* copper(I) aluminate (I4̄2d, no. 122): BLYP conventional cell volume 187.2 Å³, number of formula units Z 4, volume per atom 11.70 Å³
* MgLa₃ (Pm3̄m, no. 221): DFT (LDA) unit cell volume (4 atoms) 127.6 Å³, volume per atom 31.90 Å³
* Ir₂Zr₃Y (Fd3̄m, no. 227): DFT-r2SCAN unit-cell volume 2070 Å³, number of atoms in the cell 96
* holmium oxysulfide (P3̄m1, no. 164): r²SCAN+rVV10 unit-cell volume (Z = 1) 79.80 Å³
* HgSn₂PbTe₄ (Pmmm, no. 47): DFT-r2SCAN cell volume V 255.2 Å³, number of atoms in the cell 8, volume per atom 31.89 Å³
* NiAs-type barium monoxide: CHGNet 0.3.0+D3(BJ) (machine-learned potential) volume of the unit cell 84.28 Å³, number of atoms in the cell 4, volume per atom 21.07 Å³
* titanium monoaluminide (P4/nmm, no. 129): MEAM (force field) volume of the unit cell 67.36 Å³, number of atoms in the cell 4
* CoGaSn (I4/mmm): DFT-r2SCAN unit-cell volume 192.4 Å³, number of atoms in the cell 12, volume per atom 16.03 Å³
* AuAgBa₃ (Pnma, no. 62): DFT-r2SCAN unit-cell volume (Z = 4) 813.6 Å³
* MoInTe₂Br (Pca2₁, no. 29): r²SCAN+rVV10 volume of the unit cell 575.8 Å³, number of formula units Z 4
* PtZnLa₂O₆ (C2/m, no. 12): DFT-r2SCAN unit cell volume (Z = 2) 252.0 Å³
* Cu₉SbAs₂S₁₂ (I4̄2m, no. 121): DFT-r2SCAN conventional cell volume 889.4 Å³, number of formula units Z 2
* platinum (Im3̄m, no. 229): optB88-vdW conventional cell volume 31.89 Å³, number of atoms in the cell 2, volume per atom 15.95 Å³
* HgCd₂MgSe₄ (Pmm2, no. 25): PBEsol+U volume of the unit cell 223.0 Å³, number of formula units Z 1, volume per atom 27.87 Å³
* SnAuCuPd (Pmm2, no. 25): PET-OMat-S (machine-learned potential) cell volume 134.3 Å³, number of formula units Z 2, volume per atom 16.79 Å³
* Ga₂Al₄Au₃La₃ (Cm, no. 8): DFT-PBEsol unit cell volume 522.8 Å³, number of atoms in the cell 24
* Sc4InGaN2 (P-6m2): DFT-HSE06 cell volume V 131.2 Å³, number of formula units Z 1, volume per atom 16.40 Å³
* dicalcium ruthenate (I4/mmm, no. 139): SevenNet-l3i5 (machine-learned potential) unit cell volume (Z = 2) 181.1 Å³
* HfAl₂CaO₆ (R32, no. 155): DFT-PBE unit cell volume (hexagonal axes) 303.2 Å³, number of formula units Z 3, volume per atom 10.11 Å³
* CuLiS (R3̄m, no. 166): DFT-HSE06 cell volume V (hexagonal axes) 263.2 Å³, number of atoms in the cell 18
* ThCs₂I₆ (P3̄m1, no. 164): DFT-HSE06 cell volume (Z = 1) 460.0 Å³
* molybdenum trisulphide (P6₃, no. 173): DFT-PBEsol unit cell volume 160.1 Å³, number of formula units Z 2
* MgZnSSe (P3m1): PET-MAD-S 1.6 (machine-learned potential) volume of the unit cell (4 atoms) 91.14 Å³
* Mg₃NTe₂ (C2/m, no. 12): r²SCAN+rVV10 volume of the conventional unit cell 569.5 Å³, number of formula units Z 4
* CdCu₂GeS₂Se₂ (Fmm2, no. 42): DFT-PBEsol unit cell volume 672.7 Å³, number of atoms in the cell 32, volume per atom 21.02 Å³
* Sn₄GePb₇ (Cm, no. 8): WC unit cell volume (24 atoms) 916.7 Å³
* Zr₂YCsO₆ (P4/mmm, no. 123): DFT-PBE unit cell volume (Z = 1) 144.6 Å³, volume per atom 14.46 Å³
* La4Ge2I3 (P-3m1): rev-vdW-DF2 unit cell volume 314.8 Å³, number of atoms in the cell 9, volume per atom 34.98 Å³
* ZnScPO (R3̄m, no. 166): DFT-r2SCAN conventional cell volume (hexagonal axes, Z = 6) 351.7 Å³, volume per atom 14.66 Å³
* ZrHfSr₂O₆ (Fm3̄m, no. 225): SCAN volume of the unit cell 559.0 Å³, number of formula units Z 4
* CaF2-type nickel disilicide: r²SCAN+rVV10 volume of the conventional unit cell (Z = 4) 155.3 Å³, volume per atom 12.94 Å³
* PbAlF5 (I4/m): DFT-r2SCAN conventional cell volume 1463 Å³, number of formula units Z 16